First-principles data

compound  symmetry  case  method  Sb isomer shift δ (vs. InSb) [mm/s]  quadrupole coupling eQV_zz at the Sb site [mm/s]  antimony electric field gradient (V_zz) [×10²¹ V/m²]  asymmetry parameter η of the Sb EFG tensor
skutterudite-type NiSb₃  -  121Sb Mössbauer spectrum  r2SCAN  -1.57  4.40  -10.0  0.85
Al₂BaSb₂O₇  R32  121Sb Mössbauer spectrum  r2SCAN  -1.59  15.14  -34.5  0.00
Sc₄SbAs₂Se  P2/m  121Sb Mössbauer spectrum  r2SCAN  1.40  -0.44  1.01  0.50
ZnCa₂Sb₂  Ibam  121Sb Mössbauer spectrum  r²SCAN+rVV10  1.30  6.32  -14.4  0.38
Pd₆Ge₂Sb  P6̄2m  121Sb Mössbauer spectrum  r2SCAN  1.71  -5.10  11.6  0.00
SmSr₂SbO₆  P2₁/c  121Sb Mössbauer spectrum  r2SCAN  8.25  -0.45  1.03  0.97